r²SCAN run on Ga5 Sn1 Zn1 (space group P4/mmm) finished: volume-normalised absorption cross-section of a small spherical particle in water over 400–700 nm = 4.1 μm²/μm³, volume-normalised absorption cross-section of a small spherical particle in water over 700–1350 nm = 0.95 μm²/μm³
r²SCAN run on Ca8 N4 S1 (space group F-43m), at 300 K finished: third-order force as a percentage of the second-order force for classical thermal displacements = 20, 4ph percentage of the scattering rate of heat-carrying modes = 4, percentage contribution of tunneling to thermal conductivity = 11
r²SCAN run on Na2 O7 V2 Zn1 (space group P-421m), (101) surface, top layer O (out of 3 O), then Na, 2 O (out of 3 O) and V finished: filled surface-state level above Ev = 0.59 eV, isotropic surface stress f (tensile positive) = 0.7 N/m
r²SCAN run on Ru (space group P63/mmc) finished: dimensionless electron–phonon coupling (EPC) strength λ = 0.89, partial λ of the lowest three phonon branches relative to λ_tot = 44 %, superconducting critical temperature Tc = 10 K, Tc (anisotropic) = 10 K, McMillan superconducting critical temperature = 10 K, Tc (Allen-Dynes) = 11 K; vs experiment: Ru (hcp, P63/mmc): electron–phonon coupling constant = 0.47; Ru (α, P63/mmc): superconducting temperature = 0.49 K
r²SCAN run on MgZnSi (space group Pnma) finished: intraband plasma frequency = 3.20 eV, rms Fermi velocity ⟨v_F²⟩^(1/2) = 5.49 ×10⁵ m/s, bulk resistivity × electron mean free path = 28.6 ×10⁻¹⁶ Ω m², minimum unscreened plasma frequency = 2.92 eV, maximum Drude plasma frequency = 3.57 eV, ρ0λ along the best axis = 24.7 ×10⁻¹⁶ Ω m²
r²SCAN run on Pd7 V1 (space group I4/mmm), -1% uniaxial strain along [110] finished: lowest zone-center optical phonon frequency (negative if imaginary) = 102.9 1/cm
r2SCAN + spin-orbit coupling run on Ge2 Mg1 Se3 (space group Immm), n-type conduction (remark: The undoped crystal's own electrons and holes change the coefficient by 10 μV/K or more up to 10¹⁹ per cm³ at 900 K, and the second set's often at heavier doping and lower temperature too. Those values hang on the gap, and on giving electrons and holes the same relaxation time. r2SCAN usually makes a gap too narrow. HSE06 gives these bands a gap of 0.88 eV) finished: maximum PF/τ at 300 K = 36 ×10¹⁰ W/(m K² s), maximum PF/τ at 600 K = 110 ×10¹⁰ W/(m K² s), maximum PF/τ at 900 K = 180 ×10¹⁰ W/(m K² s)
HSE06 run on Yb2(C2O4)(HPO3)2·4H2O (space group P-1), (01-1) surface, top layer H, then OH, from the bulk band edges finished: VBM depth below vacuum = 8.7 eV
r²SCAN run on Pt12 Ta1 Y3 (space group P4/mmm) finished: enthalpy of formation = -1.0 eV per atom
r2SCAN's bands fitted to HSE06's (with spin-orbit coupling) run on delafossite CuGaO2 (space group R-3m), temperature: 600, bands: hse06, doping: 21 finished: band gap (+) or band overlap (−) of the band structure used, in HSE06 with SOC = 2.43 eV
r²SCAN run on C1 Fe2 Si2 Sr2 (space group C2/m) finished: elastic modulus c44 = 39.9 GPa, elastic modulus c55 = 38.8 GPa, elastic modulus c66 = 46.8 GPa, elastic modulus c15 = -9.7 GPa, elastic modulus c25 = 6.4 GPa, elastic modulus c35 = -19.4 GPa
r2SCAN with HSE06 band edges run on BaWTeO5F2 (space group P21/c), O on F's site, site 4e at 0.42 0.03 0.6, in the growth that favours it most finished: defect formation energy at the valence band maximum (q = 0) = 1.56 eV, defect formation energy at the valence band maximum (q = -1) = 2.92 eV
r2SCAN+U run on Bi1 Fe2 Ga1 O6 (space group C2/c) finished: average volume per atom = 14 Å³/atom
r2SCAN+U run on trirutile FeTa2O6, at 300 K finished: third-order force as a percentage of the second-order force for classical thermal displacements = 15, 4ph percentage of the scattering rate of heat-carrying modes = 11, percentage contribution of tunneling to thermal conductivity = 9
r2SCAN+SOC run on ScPt2Al3 (space group P6/mmm), on the lattice of YPt2Al3 finished: density of states within about 0.2 eV of the Fermi energy = 0.435 states/eV per atom
r²SCAN run on Y6Pd2Si (space group P-62m) finished: Bader partial charge averaged over Y sites = 1.28 e, Bader partial charge averaged over Pd sites = -2.44 e, Bader partial charge averaged over Si sites = -2.79 e